O6 Ti2 V1 (Pnnm) by r²SCAN+U => rms displacement of Ti along the a axis at 298 K 0.072 Å, rms displacement of Ti along the b axis at 298 K 0.068 Å, u_rms of Ti along c at 298 K 0.069 Å, rms displacement of V along the a axis at 298 K 0.089 Å, rms displacement of V along the b axis at 298 K 0.063 Å, u_rms of V along c at 298 K 0.072 Å
B6 Ba7 Bi1 O18 (R-3) by r2SCAN => u_rms of Ba along c at 298 K 0.095 Å, root-mean-square displacement of barium perpendicular to the c axis at 298 K 0.110 Å, u_rms of Bi along c at 298 K 0.089 Å, root-mean-square displacement of bismuth perpendicular to the c axis at 298 K 0.083 Å, u_rms of B along c at 298 K 0.089 Å, root-mean-square displacement of boron perpendicular to the c axis at 298 K 0.098 Å
Al1 Ga1 Mg1 Te4 (I-4) by r²SCAN+rVV10 => u_rms of Te along c at 298 K 0.118 Å, root-mean-square displacement of tellurium perpendicular to the c axis at 298 K 0.119 Å
PbTi2O6 (C2/m) by r2SCAN => rms displacement of O along the a axis at 298 K 0.082 Å, rms displacement of O along the b axis at 298 K 0.085 Å, u_rms of O along c at 298 K 0.084 Å
Al1 Co1 Mn1 O4 (P4_122) by r²SCAN+U => u_rms of O along c at 298 K 0.071 Å, root-mean-square displacement of oxygen perpendicular to the c axis at 298 K 0.067 Å
CaHf4(PO4)6 (R-3) by r2SCAN => u_rms of O along c at 298 K 0.118 Å, root-mean-square displacement of oxygen perpendicular to the c axis at 298 K 0.115 Å
Ca2 Ga1 Mo1 O6 (P2_1/c) by r²SCAN+U => rms displacement of Mo along the a axis at 298 K 0.055 Å, rms displacement of Mo along the b axis at 298 K 0.054 Å, u_rms of Mo along c at 298 K 0.054 Å, rms displacement of O along the a axis at 298 K 0.080 Å, rms displacement of O along the b axis at 298 K 0.079 Å, u_rms of O along c at 298 K 0.079 Å
Ag1 Br4 Na1 Pb1 (Imma) by r²SCAN+rVV10 => rms displacement of Na along the a axis at 298 K 0.202 Å, rms displacement of Na along the b axis at 298 K 0.214 Å, u_rms of Na along c at 298 K 0.218 Å, rms displacement of Ag along the a axis at 298 K 0.255 Å, rms displacement of Ag along the b axis at 298 K 0.187 Å, u_rms of Ag along c at 298 K 0.247 Å
Ga2 S4 Te1 (I4/m) by r²SCAN+rVV10 => u_rms of Ga along c at 298 K 0.080 Å, root-mean-square displacement of gallium perpendicular to the c axis at 298 K 0.111 Å, u_rms of Te along c at 298 K 0.091 Å, root-mean-square displacement of tellurium perpendicular to the c axis at 298 K 0.110 Å, u_rms of S along c at 298 K 0.095 Å, root-mean-square displacement of sulfur perpendicular to the c axis at 298 K 0.105 Å
Sc2Se2S (Immm) by r2SCAN => rms displacement of Sc along the a axis at 298 K 0.082 Å, rms displacement of Sc along the b axis at 298 K 0.092 Å, u_rms of Sc along c at 298 K 0.096 Å, rms displacement of Se along the a axis at 298 K 0.086 Å, rms displacement of Se along the b axis at 298 K 0.076 Å, u_rms of Se along c at 298 K 0.096 Å
PdP2O7 (P21/c) by r2SCAN => rms displacement of O along the a axis at 298 K 0.092 Å, rms displacement of O along the b axis at 298 K 0.087 Å, u_rms of O along c at 298 K 0.093 Å
Ge1 Na2 S3 (P2_1/c) by r2SCAN => rms displacement of S along the a axis at 298 K 0.136 Å, rms displacement of S along the b axis at 298 K 0.130 Å, u_rms of S along c at 298 K 0.129 Å
B2 Ca1 S4 (Pbcn) by r2SCAN => rms displacement of S along the a axis at 298 K 0.103 Å, rms displacement of S along the b axis at 298 K 0.105 Å, u_rms of S along c at 298 K 0.183 Å
O3 Sc1 Tb1 (Pnma) by r2SCAN => rms displacement of Tb along the a axis at 298 K 0.062 Å, rms displacement of Tb along the b axis at 298 K 0.078 Å, u_rms of Tb along c at 298 K 0.070 Å, rms displacement of Sc along the a axis at 298 K 0.061 Å, rms displacement of Sc along the b axis at 298 K 0.063 Å, u_rms of Sc along c at 298 K 0.063 Å
β-NaFeO2-type MgSiN2 by r2SCAN => rms displacement of N along the a axis at 298 K 0.063 Å, rms displacement of N along the b axis at 298 K 0.060 Å, u_rms of N along c at 298 K 0.063 Å
B1 Ge3 Nb5 (P6_3/mcm) by r2SCAN => u_rms of Nb along c at 298 K 0.059 Å, root-mean-square displacement of niobium perpendicular to the c axis at 298 K 0.057 Å, u_rms of Ge along c at 298 K 0.073 Å, root-mean-square displacement of germanium perpendicular to the c axis at 298 K 0.058 Å, u_rms of B along c at 298 K 0.080 Å, root-mean-square displacement of boron perpendicular to the c axis at 298 K 0.068 Å
La3FeAlS7 (P63) by r2SCAN => u_rms of La along c at 298 K 0.106 Å, root-mean-square displacement of lanthanum perpendicular to the c axis at 298 K 0.092 Å, u_rms of Fe along c at 298 K 0.101 Å, root-mean-square displacement of iron perpendicular to the c axis at 298 K 0.112 Å, u_rms of Al along c at 298 K 0.082 Å, root-mean-square displacement of aluminum perpendicular to the c axis at 298 K 0.098 Å
ZnIn2O4 (Pnma) by r2SCAN => rms displacement of Zn along the a axis at 298 K 0.076 Å, rms displacement of Zn along the b axis at 298 K 0.122 Å, u_rms of Zn along c at 298 K 0.094 Å, rms displacement of In along the a axis at 298 K 0.072 Å, rms displacement of In along the b axis at 298 K 0.069 Å, u_rms of In along c at 298 K 0.082 Å
LaCuS2 (P21/c) by r2SCAN => rms displacement of S along the a axis at 298 K 0.090 Å, rms displacement of S along the b axis at 298 K 0.086 Å, u_rms of S along c at 298 K 0.089 Å
Ca1 Cr1 O5 P1 (C2/c) by r²SCAN+U => rms displacement of P along the a axis at 298 K 0.058 Å, rms displacement of P along the b axis at 298 K 0.058 Å, u_rms of P along c at 298 K 0.064 Å, rms displacement of O along the a axis at 298 K 0.080 Å, rms displacement of O along the b axis at 298 K 0.077 Å, u_rms of O along c at 298 K 0.084 Å
Cu1 P3 Sr2 Zn2 (P6_3/mmc) by r2SCAN => u_rms of Sr along c at 298 K 0.086 Å, root-mean-square displacement of strontium perpendicular to the c axis at 298 K 0.086 Å, u_rms of Cu along c at 298 K 0.092 Å, root-mean-square displacement of copper perpendicular to the c axis at 298 K 0.088 Å, u_rms of Zn along c at 298 K 0.098 Å, root-mean-square displacement of zinc perpendicular to the c axis at 298 K 0.096 Å
Ag1 Ca1 Te3 Y1 (Pnma) by r²SCAN+rVV10 => rms displacement of Ag along the a axis at 298 K 0.142 Å, rms displacement of Ag along the b axis at 298 K 0.130 Å, u_rms of Ag along c at 298 K 0.133 Å, rms displacement of Ca along the a axis at 298 K 0.120 Å, rms displacement of Ca along the b axis at 298 K 0.107 Å, u_rms of Ca along c at 298 K 0.146 Å
Cu1 Mn3 S8 Sn2 (R3m) by r2SCAN => u_rms of Cu along c at 298 K 0.108 Å, root-mean-square displacement of copper perpendicular to the c axis at 298 K 0.115 Å, u_rms of Mn along c at 298 K 0.105 Å, root-mean-square displacement of manganese perpendicular to the c axis at 298 K 0.111 Å, u_rms of Sn along c at 298 K 0.088 Å, root-mean-square displacement of tin perpendicular to the c axis at 298 K 0.099 Å
Bi2 F12 Mg1 (P-1) by r²SCAN+rVV10 => rms displacement of F along the a axis at 298 K 0.131 Å, rms displacement of F along the b axis at 298 K 0.131 Å, u_rms of F along c at 298 K 0.136 Å
CaTiO3 (P21/c) by r2SCAN => rms displacement of Ca along the a axis at 298 K 0.082 Å, rms displacement of Ca along the b axis at 298 K 0.075 Å, u_rms of Ca along c at 298 K 0.101 Å, rms displacement of Ti along the a axis at 298 K 0.067 Å, rms displacement of Ti along the b axis at 298 K 0.067 Å, u_rms of Ti along c at 298 K 0.068 Å
Cs1 F3 Sn1 (Pnma) by r2SCAN => rms displacement of Cs along the a axis at 298 K 0.185 Å, rms displacement of Cs along the b axis at 298 K 0.156 Å, u_rms of Cs along c at 298 K 0.156 Å, rms displacement of Sn along the a axis at 298 K 0.158 Å, rms displacement of Sn along the b axis at 298 K 0.125 Å, u_rms of Sn along c at 298 K 0.148 Å
Ba1 F8 Mg2 Sr1 (I-4) by r2SCAN => u_rms of Ba along c at 298 K 0.094 Å, root-mean-square displacement of barium perpendicular to the c axis at 298 K 0.112 Å, u_rms of Sr along c at 298 K 0.097 Å, root-mean-square displacement of strontium perpendicular to the c axis at 298 K 0.115 Å, u_rms of Mg along c at 298 K 0.148 Å, root-mean-square displacement of magnesium perpendicular to the c axis at 298 K 0.112 Å
Al1 Cu1 Ga1 O4 (P4_122) by r2SCAN => u_rms of Cu along c at 298 K 0.074 Å, root-mean-square displacement of copper perpendicular to the c axis at 298 K 0.062 Å, u_rms of Ga along c at 298 K 0.061 Å, root-mean-square displacement of gallium perpendicular to the c axis at 298 K 0.058 Å, u_rms of Al along c at 298 K 0.069 Å, root-mean-square displacement of aluminum perpendicular to the c axis at 298 K 0.058 Å
Gd1 K1 Te2 (R-3m) by r²SCAN+rVV10 => u_rms of K along c at 298 K 0.130 Å, root-mean-square displacement of potassium perpendicular to the c axis at 298 K 0.143 Å, u_rms of Gd along c at 298 K 0.116 Å, root-mean-square displacement of gadolinium perpendicular to the c axis at 298 K 0.098 Å, u_rms of Te along c at 298 K 0.109 Å, root-mean-square displacement of tellurium perpendicular to the c axis at 298 K 0.105 Å
Mg1 O5 Te2 (Pbcn) by r2SCAN => rms displacement of O along the a axis at 298 K 0.108 Å, rms displacement of O along the b axis at 298 K 0.100 Å, u_rms of O along c at 298 K 0.113 Å
As4 Hg2 Si1 Sn1 (I-4) by r²SCAN+rVV10 => u_rms of Hg along c at 298 K 0.171 Å, root-mean-square displacement of mercury perpendicular to the c axis at 298 K 0.175 Å, u_rms of Sn along c at 298 K 0.105 Å, root-mean-square displacement of tin perpendicular to the c axis at 298 K 0.110 Å, u_rms of Si along c at 298 K 0.099 Å, root-mean-square displacement of silicon perpendicular to the c axis at 298 K 0.100 Å
Ruddlesden–Popper LiLaTiO4 by r2SCAN => u_rms of O along c at 298 K 0.094 Å, root-mean-square displacement of oxygen perpendicular to the c axis at 298 K 0.086 Å